{"formula": "orthorhombic TiV₆W₅", "sg": "Immm, orthorhombic", "xc": "DFT-r2SCAN", "magnetisation [T]": 0.063, "spin polarisation at Fermi level [%]": 7}
{"formula": "tetragonal BiCu₂BS₄", "sg": "I4̄, tetragonal", "xc": "DFT-HSE06", "formation energy [eV per atom]": -0.28}
{"formula": "trigonal SrZn₂Sb₂", "sg": "P3̄m1, trigonal", "xc": "r2SCAN+rVV10", "mean phonon frequency (Sr) [cm-1]": 106, "mean phonon frequency (Zn) [cm-1]": 118, "mean phonon frequency (Sb) [cm-1]": 115}
{"formula": "Cu₃VS₄(100) covered by BiO₂(100)", "xc": "r2SCAN+rVV10", "shortest distance across [Å]": 1.97}